We ran EAM (force field) on PtCo2Fe5 (space group R3m, #160) (biaxially strained by +4.5% in the (0001) plane) and found that its E_strained − E_unstrained is 56.37 meV/atom and its mean in-plane normal stress in the tension-positive convention is 15.98 GPa. When MoW2Ta3 (space group Cmmm, #65) (biaxially strained by +0.5% in the (100) plane) is calculated with PBEsol (remark: doubtful), the E_strained − E_unstrained is 0.800 meV/atom. We ran r2SCAN+rVV10 on 1T-SnSe2 (space group P-3m1, #164) (uniaxially strained by +4.5% along [11-20], zero transverse strain) and found that its E_strained − E_unstrained is 16.42 meV/atom and its applied uniaxial stress (σ > 0 for tension) is 4.174 GPa. When Mg3BN3 (space group P63/mmc) (-3% biaxial strain in the (0001) plane, other dimensions held) is calculated with PBEsol, the E_strained − E_unstrained is 19.25 meV/atom and the mean in-plane normal stress in the tension-positive convention is -8.753 GPa. We ran r2SCAN+D3(BJ) on AuCuTlRbI4 (space group C2, #5) (-0.5% [100] uniaxial strain) and found that its E_strained − E_unstrained is 0.075 meV/atom and its applied uniaxial stress (σ > 0 for tension) is -0.134 GPa. We ran PET-OMat-S (machine-learned potential) on Pb2Au2LiNaTe4 (space group P2, #3) (uniaxially strained by -3% along [100], zero transverse strain) and found that its E_strained − E_unstrained is 3.750 meV/atom and its applied uniaxial stress (σ > 0 for tension) is -1.279 GPa. We ran PET-OMat-S (machine-learned potential) on Ti4MoWAl6 (space group C2/m) (+1.6% uniaxial strain along [010]) and found that its E_strained − E_unstrained is 1.716 meV/atom and its applied uniaxial stress (σ > 0 for tension) is 2.250 GPa. We ran HSE06 on B2 PdMn (space group Pm-3m, #221) (biaxially strained by +2.4% in the (001) plane) (remark: not the ground state; doubtful) and found that its E_strained − E_unstrained is -6.708 meV/atom. When PrRbS2 (space group R-3m, #166) (biaxially strained by +0.75% in the (0001) plane) is calculated with PBEsol (remark: doubtful: the cell may not be fully relaxed), the E_strained − E_unstrained is 0.974 meV/atom and the mean in-plane normal stress in the tension-positive convention is 0.724 GPa. We ran LDA on RhAgCaH6 (space group F-43m, #216) (-0.75% [001] uniaxial strain) and found that its E_strained − E_unstrained is 0.128 meV/atom and its applied uniaxial stress (σ > 0 for tension) is -0.614 GPa. We ran PET-OMat-S (machine-learned potential) on SnLa2SrO6 (space group R-3, #148) (-4.5% [11-20] uniaxial strain) and found that its E_strained − E_unstrained is 14.07 meV/atom and its applied uniaxial stress (σ > 0 for tension) is -5.947 GPa. When InGaSeTe (space group P3m1) (-1.5% biaxial strain in the (0001) plane, other dimensions held) is calculated with MACE-MPA-0+D3(BJ) (machine-learned potential), the E_strained − E_unstrained is 3.542 meV/atom and the mean in-plane normal stress in the tension-positive convention is -1.311 GPa. We ran r2SCAN-L on CaSrO4 (space group C2, #5) (biaxially strained by -3% in the (001) plane) and found that its E_strained − E_unstrained is 13.24 meV/atom and its mean in-plane normal stress in the tension-positive convention is -4.831 GPa. We ran r2SCAN on V2MgS6 (space group C2/m, #12) (biaxially strained by +3% in the (001) plane) and found that its E_strained − E_unstrained is 7.497 meV/atom and its mean in-plane normal stress in the tension-positive convention is 1.663 GPa. When MgAsP (space group C222) (+2.25% shear strain between [001] and [010]) is calculated with MACE-MPA-0 (machine-learned potential), the E_strained − E_unstrained is 0.695 meV/atom and the shear component of the stress tensor is 0.435 GPa. We ran PBEsol on LiSc2NbO6 (space group R3) (+4.5% biaxial strain in the (0001) plane, other dimensions held) and found that its E_strained − E_unstrained is 45.15 meV/atom and its mean in-plane normal stress in the tension-positive convention is 12.94 GPa. When Zn2Hg2CdSe5 (space group R3m, #160) (biaxially strained by +1.2% in the (0001) plane) is calculated with PET-OMAD-S (machine-learned potential), the E_strained − E_unstrained is 2.068 meV/atom and the mean in-plane normal stress in the tension-positive convention is 1.044 GPa. We ran PET-OMat-S (machine-learned potential) on TiSi2C3 (space group P3m1, #156) (-1% [0001] uniaxial strain) and found that its E_strained − E_unstrained is 1.378 meV/atom and its applied uniaxial stress (σ > 0 for tension) is -3.783 GPa. We ran PET-OMAD-S (machine-learned potential) on SnSr2H8 (space group C2/m, #12) (biaxially strained by -2% in the (001) plane) and found that its E_strained − E_unstrained is 2.178 meV/atom and its mean in-plane normal stress in the tension-positive convention is -1.328 GPa. When YOI (space group R-3m, #166) (biaxially strained by +2.4% in the (0001) plane) is calculated with SevenNet-l3i5+D3(BJ) (machine-learned potential), the E_strained − E_unstrained is 9.655 meV/atom and the mean in-plane normal stress in the tension-positive convention is 2.654 GPa. When InLiTe2 (space group P-3m1, #164) (-0.75% [11-20] uniaxial strain) is calculated with PBEsol, the E_strained − E_unstrained is 0.244 meV/atom and the applied uniaxial stress (σ > 0 for tension) is -0.403 GPa. We ran EAM (force field) on NiPt3 (space group P4/mmm, #123) (+0.8% [001] uniaxial strain) and found that its E_strained − E_unstrained is 0.267 meV/atom and its applied uniaxial stress (σ > 0 for tension) is 0.766 GPa. We ran r2SCAN+D3(BJ) on TiZrSe2S2 (space group P2/m, #10) (biaxially strained by +1.5% in the (100) plane) and found that its E_strained − E_unstrained is 4.545 meV/atom and its mean in-plane normal stress in the tension-positive convention is 2.248 GPa. We ran SevenNet-l3i5 (machine-learned potential) on Al2NiCoIr2Hf2 (space group P-4m2, #115) (-2% [100] uniaxial strain) and found that its E_strained − E_unstrained is -0.809 meV/atom and its applied uniaxial stress (σ > 0 for tension) is -1.292 GPa. We ran MACE-MPA-0 (machine-learned potential) on GaRhFeZr (space group F-43m, #216) (biaxially strained by -0.75% in the (001) plane) and found that its E_strained − E_unstrained is 0.979 meV/atom and its mean in-plane normal stress in the tension-positive convention is -1.367 GPa. We ran r2SCAN on InHgAsSe (space group R3m, #160) (sheared by +3.38% between the [1-100] and [11-20] axes) and found that its E_strained − E_unstrained is 2.413 meV/atom and its shear component of the stress tensor is 0.799 GPa. We ran PET-OMat-S (machine-learned potential) on Sr3TiFe2O9 (space group P4/mmm) (-1.6% uniaxial strain along [110]) and found that its E_strained − E_unstrained is 2.217 meV/atom and its applied uniaxial stress (σ > 0 for tension) is -3.747 GPa. When Sn2Pb2SSe3 (space group Pmm2, #25) (-0.75% [010] uniaxial strain) is calculated with PBEsol, the E_strained − E_unstrained is 0.685 meV/atom and the applied uniaxial stress (σ > 0 for tension) is -1.115 GPa. We ran MACE-MPA-0 (machine-learned potential) on lithium niobate-type TiMgO3 ((10-10) in-plane biaxial strain of +2%, no out-of-plane cell relaxation) and found that its E_strained − E_unstrained is 8.948 meV/atom and its mean in-plane normal stress in the tension-positive convention is 6.454 GPa. When Pd6TiSc (space group P4/mmm, #123) (biaxially strained by -2% in the (001) plane) is calculated with r2SCAN, the E_strained − E_unstrained is 8.159 meV/atom and the mean in-plane normal stress in the tension-positive convention is -4.774 GPa. We ran r2SCAN on RbCsH4N2 (space group Pm, #6) (biaxially strained by -3% in the (001) plane) and found that its E_strained − E_unstrained is 2.575 meV/atom and its mean in-plane normal stress in the tension-positive convention is -0.860 GPa. We ran PET-MAD-S 1.6 (machine-learned potential) on Ag5Pd4 (space group C2/m, #12) (biaxially strained by -1.5% in the (001) plane) and found that its E_strained − E_unstrained is 3.932 meV/atom and its mean in-plane normal stress in the tension-positive convention is -2.599 GPa.